## Hf3SiO8 in I-42m, #121, interstitial Hf, under the most favorable growth conditions for the defect
r2SCAN with HSE06 band edges results
remark: further charges may be stable
defect formation energy at the valence band maximum (q = +4): -10.30 eV
defect formation energy at the valence band maximum (q = +3): -5.96 eV
defect formation energy at the valence band maximum (q = +2): -2.55 eV
defect formation energy at the valence band maximum (q = +1): 2.50 eV
defect formation energy at the valence band maximum (q = 0): 7.67 eV

## Ca6GaN5 in P63/mcm, #193, interstitial Ga, under the most favorable growth conditions for the defect
r2SCAN with HSE06 band edges results
remark: further charges may be stable
defect formation energy at the valence band maximum (q = +3): -1.01 eV
defect formation energy at the valence band maximum (q = +1): 0.46 eV